First-principles data

DFT (r2SCAN) predicts that MgRh4Zn2Sn (space group R-3m, #166) has a field gradient Vzz (Mg) of 0.01 ×10²¹ V/m², a field gradient Vzz (Zn) of 0.61 ×10²¹ V/m², a field gradient's asymmetry (Zn) of 0.00, a quadrupole coupling size (Zn) of 1.80 MHz, a highest NQR line (Zn) of 0.540 MHz and a field gradient Vzz (Sn) of -1.16 ×10²¹ V/m². DFT (r2SCAN) predicts that HfRhGa2 (space group Cmcm, #63) has a field gradient Vzz (Hf) of -14.2 ×10²¹ V/m², a field gradient's asymmetry (Hf) of 0.36, a quadrupole coupling size (Hf) of 1159 MHz, a highest NQR line (Hf) of 245 MHz, a field gradient Vzz (Rh) of 5.78 ×10²¹ V/m² and a field gradient's asymmetry (Rh) of 0.39. DFT (r2SCAN) gives Cd3(SeO3)2Cl2 (space group C2/m) a field gradient Vzz (Se) of -34.8 ×10²¹ V/m², a field gradient's asymmetry (Se) of 0.09, a field gradient Vzz (Cl) of -7.83 ×10²¹ V/m², a field gradient's asymmetry (Cl) of 0.64, a quadrupole coupling size (Cl) of 15.5 MHz and a highest NQR line (Cl) of 8.25 MHz. DFT (r2SCAN) gives Ba2CaSi4B2O14 (space group I-42m) a field gradient Vzz (Ba) of -9.19 ×10²¹ V/m², a field gradient's asymmetry (Ba) of 0.49, a quadrupole coupling size (Ba) of 52.5 MHz, a highest NQR line (Ba) of 27.3 MHz, a field gradient Vzz (Ca) of -3.40 ×10²¹ V/m² and a field gradient's asymmetry (Ca) of 0.10. DFT (r2SCAN) predicts that La2MgIrO6 (space group P21/c, #14) has a field gradient Vzz (La) of -10.4 ×10²¹ V/m², a field gradient's asymmetry (La) of 0.59, a quadrupole coupling size (La) of 51.7 MHz, a highest NQR line (La) of 10.7 MHz, a field gradient Vzz (Mg) of 0.53 ×10²¹ V/m² and a field gradient's asymmetry (Mg) of 0.83. DFT (r2SCAN) gives SrZn2AsN (space group Cmcm, #63) a field gradient Vzz (N) of 5.74 ×10²¹ V/m², a field gradient's asymmetry (N) of 0.27, a quadrupole coupling size (N) of 2.84 MHz and a highest NQR line (N) of 2.32 MHz. DFT (r2SCAN) gives Sc2Au4Zn3 (space group C2/m) a field gradient Vzz (Sc) of 2.12 ×10²¹ V/m², a field gradient's asymmetry (Sc) of 0.43, a quadrupole coupling size (Sc) of 11.3 MHz and a highest NQR line (Sc) of 2.38 MHz. r²SCAN+rVV10 predicts that C16H13NO3 (space group P-1, #2) has a field gradient Vzz (N) of -9.07 ×10²¹ V/m², a field gradient's asymmetry (N) of 0.17, a quadrupole coupling size (N) of 4.48 MHz and a highest NQR line (N) of 3.55 MHz. DFT (r2SCAN) gives Y3MgIn2 (space group Cmmm, #65) a field gradient Vzz (Mg) of -0.76 ×10²¹ V/m², a field gradient's asymmetry (Mg) of 0.07, a quadrupole coupling size (Mg) of 3.64 MHz, a highest NQR line (Mg) of 1.09 MHz, a field gradient Vzz (In) of 2.76 ×10²¹ V/m² and a field gradient's asymmetry (In) of 0.27. r²SCAN+rVV10 gives SrYCuTe2S (space group Cmcm, #63) a field gradient Vzz (Sr) of -0.42 ×10²¹ V/m², a field gradient's asymmetry (Sr) of 0.71, a quadrupole coupling size (Sr) of 3.12 MHz, a highest NQR line (Sr) of 0.498 MHz, a field gradient Vzz (Y) of -1.25 ×10²¹ V/m² and a field gradient's asymmetry (Y) of 0.71. DFT (r2SCAN) predicts that TbAsSe (space group Pnma, #62) has a field gradient Vzz (As) of -32.0 ×10²¹ V/m², a field gradient's asymmetry (As) of 0.21, a quadrupole coupling size (As) of 240 MHz, a highest NQR line (As) of 121 MHz, a field gradient Vzz (Se) of -4.07 ×10²¹ V/m² and a field gradient's asymmetry (Se) of 0.34. r²SCAN+rVV10 predicts that Gd2PCl2 (space group P-3m1, #164) has a field gradient Vzz (Cl) of -1.17 ×10²¹ V/m², a field gradient's asymmetry (Cl) of 0.06, a quadrupole coupling size (Cl) of 2.30 MHz and a highest NQR line (Cl) of 1.15 MHz. DFT (r2SCAN) predicts that Ca4Ag2Sn (space group R-3m, #166) has a field gradient Vzz (Ag) of -1.46 ×10²¹ V/m², a field gradient's asymmetry (Ag) of 0.00, a field gradient Vzz (Sn) of -0.63 ×10²¹ V/m² and a field gradient's asymmetry (Sn) of 0.00. DFT (r2SCAN) gives CaRhTeO6 (space group P-31c, #163) a field gradient Vzz (Ca) of -1.56 ×10²¹ V/m², a field gradient's asymmetry (Ca) of 0.82, a quadrupole coupling size (Ca) of 1.53 MHz, a highest NQR line (Ca) of 0.305 MHz, a field gradient Vzz (Rh) of -17.8 ×10²¹ V/m² and a field gradient's asymmetry (Rh) of 0.08. r²SCAN+rVV10 gives C5H12Cl2N4OZn (space group P-1, #2) a field gradient Vzz (Zn) of -6.34 ×10²¹ V/m², a field gradient's asymmetry (Zn) of 0.53, a quadrupole coupling size (Zn) of 18.7 MHz, a highest NQR line (Zn) of 5.34 MHz, a field gradient Vzz (O) of 19.8 ×10²¹ V/m² and a field gradient's asymmetry (O) of 0.74. r²SCAN+rVV10 predicts that Ba2NiCu2 (space group R-3m, #166) has a field gradient Vzz (Cu) of 6.69 ×10²¹ V/m², a field gradient's asymmetry (Cu) of 0.00, a quadrupole coupling size (Cu) of 35.6 MHz and a highest NQR line (Cu) of 17.8 MHz. DFT (r2SCAN) predicts that CsSr2TaO5 (space group Immm) has a field gradient Vzz (Cs) of 20.8 ×10²¹ V/m², a field gradient's asymmetry (Cs) of 0.41, a quadrupole coupling size (Cs) of 1.73 MHz, a highest NQR line (Cs) of 0.364 MHz, a field gradient Vzz (Sr) of 5.12 ×10²¹ V/m² and a field gradient's asymmetry (Sr) of 0.19. DFT (r2SCAN) gives Pr4NS3Cl3 (space group P63mc, #186) a field gradient Vzz (N) of 1.32 ×10²¹ V/m², a field gradient's asymmetry (N) of 0.00, a quadrupole coupling size (N) of 0.651 MHz, a highest NQR line (N) of 0.488 MHz, a field gradient Vzz (S) of -1.59 ×10²¹ V/m² and a field gradient's asymmetry (S) of 0.93. DFT (r2SCAN) gives Mn2Pd6Cu (space group P42/mnm, #136) a field gradient Vzz (Mn) of 0.75 ×10²¹ V/m², a field gradient's asymmetry (Mn) of 0.94, a quadrupole coupling size (Mn) of 5.99 MHz, a highest NQR line (Mn) of 1.60 MHz, a field gradient Vzz (Cu) of -1.81 ×10²¹ V/m² and a field gradient's asymmetry (Cu) of 0.64. DFT (r2SCAN) predicts that Mn2Ir9Zn (space group P4/mmm, #123) has a field gradient Vzz (Mn) of -0.89 ×10²¹ V/m², a field gradient's asymmetry (Mn) of 0.54, a quadrupole coupling size (Mn) of 7.14 MHz, a highest NQR line (Mn) of 2.04 MHz, a field gradient Vzz (Zn) of 0.84 ×10²¹ V/m² and a field gradient's asymmetry (Zn) of 0.03. DFT (r2SCAN) predicts that BaPd2Au3 (space group P6/mmm, #191) has a field gradient Vzz (Ba) of 8.92 ×10²¹ V/m², a field gradient's asymmetry (Ba) of 0.00, a quadrupole coupling size (Ba) of 50.9 MHz, a highest NQR line (Ba) of 25.5 MHz, a field gradient Vzz (Pd) of -7.69 ×10²¹ V/m² and a field gradient's asymmetry (Pd) of 0.00. DFT (r2SCAN) gives Nb4Zn2C (space group Fd-3m, #227) a field gradient Vzz (Zn) of 3.70 ×10²¹ V/m², a field gradient's asymmetry (Zn) of 0.00, a quadrupole coupling size (Zn) of 10.9 MHz, a highest NQR line (Zn) of 3.28 MHz, a field gradient Vzz (C) of -0.37 ×10²¹ V/m² and a field gradient's asymmetry (C) of 0.00. DFT (r2SCAN) predicts that La3Mg3Ni2 (space group C2/m) has a field gradient Vzz (Ni) of 9.99 ×10²¹ V/m², a field gradient's asymmetry (Ni) of 0.17, a quadrupole coupling size (Ni) of 39.1 MHz and a highest NQR line (Ni) of 19.7 MHz. DFT (r2SCAN) gives Y2TaRh4Ge3 (space group P-4m2, #115) a field gradient Vzz (Y) of -2.26 ×10²¹ V/m², a field gradient's asymmetry (Y) of 0.69, a field gradient Vzz (Ta) of 7.79 ×10²¹ V/m², a field gradient's asymmetry (Ta) of 0.00, a quadrupole coupling size (Ta) of 597 MHz and a highest NQR line (Ta) of 128 MHz.